Computed values

formula; space group; case; method; remark; calculated band gap [eV]; lab value
rhombohedral PbNb₂O₆; R3m; -; hybrid DFT (HSE06); -; 4.02; -
Ba5Ti4MoO15; Cmmm; -; hybrid DFT (HSE06); -; 0.00; -
La₃Au₃BiSb₃; C2; -; hybrid DFT (HSE06); -; 0.85; -
Fe7Co; I4/mmm; -; DFT (r2SCAN); -; 0.00; -
CsBr₂; I4/mmm; -; WC; -; 1.87; -
orthorhombic SiSe₂; Ibam; -; HSEsol; -; 2.84; SiSe2 (phase not stated): band gap 2.4 eV
ordered Hf₀.₅Zr₀.₅Se₅; Amm2; -3.6% (001) biaxial strain; DFT (PBEsol); -; 0.00; -
HfCoGe₂; P4/nmm; +3% (110) biaxial strain; r2SCAN+rVV10; -; 0.00; -
LaIn2BiSe4; P2/m; +2.4% biaxial strain in the (010) plane, other dimensions held; PBE0; -; 1.33; -
TlAg₂VS₄; I4̄2m; -; hybrid DFT (HSE06); -; 0.82; -
Li₂SO₄·H₂O; P2₁; -; GW (G0W0 from r2SCAN); -; 9.80; -
PbPr₂Si₂S₈; Cc; -; hybrid DFT (HSE06); 4f levels left out; 3.15; -
K₆RaBr₈; Fm3̄m; -; hybrid DFT (HSE06); -; 5.63; -
ZnGaAlAs₂S; Imm2; -; hybrid DFT (HSE06); -; 1.27; -
Na₂MgHgF₆; R3; uniaxial ε_[11̄00] = +1%, ε_⊥ = 0; HSEsol; -; 4.90; -
BaMgGeS₄; P2₁/m; -; hybrid DFT (HSE06); -; 2.87; -
Zr5Sn3B; P63/mcm; -; DFT (r2SCAN); -; 0.00; -
CsYZn₂Te₄; P3̄m1; -; HSE06+D3; -; 1.59; -
HgCl₂; Cmce; -; hybrid DFT (HSE06); -; 4.09; HgCl2 (Pnma): band gap 4.4 eV
KPmIn₂I₆; R3; -; hybrid DFT (HSE06); 4f levels left out; 3.03; -
CaScNi₂Ga₂; P3̄m1; -; hybrid DFT (HSE06); -; 0.00; -
RbBiGeS4; P21/c; on the r2SCAN+rVV10 structure; G0W0 from r2SCAN, plus r2SCAN's shift by spin-orbit coupling; -; 2.59; RbBiGeS4 (monoclinic): band gap 2.23 eV
Ag₄ClF₃; Pmmn; -; hybrid DFT (HSE06); -; 1.40; -
NaSr₂TcH₆; Fm3̄m; -; hybrid DFT (HSE06); -; 2.76; -
MgLa₄Cu; P4/mmm; -; r2SCAN+SOC; -; 0.00; -
Rh₄Au₂Ni₅; P1̄; at the lattice parameters of Co₂Rh₄Ni₅; hybrid DFT (HSE06); -; 0.00; -
NiSe₂; Pa3̄; -; hybrid DFT (HSE06); -; 0.00; -
CuCo3(PO4)4; Pm; -; hybrid DFT (HSE06); -; 1.60; -
Ga₂AlB₂As₅; Cm; -; hybrid DFT (HSE06); -; 1.11; -
NiSi₂; Pnnm; at the lattice parameters of PtSi₂; hybrid DFT (HSE06); -; 0.00; -
LiBiUS₄; Imma; -; hybrid DFT (HSE06); -; 2.43; -
Mg₄Ni₅Bi₄; R3m; -; DFT (r2SCAN); -; 0.00; -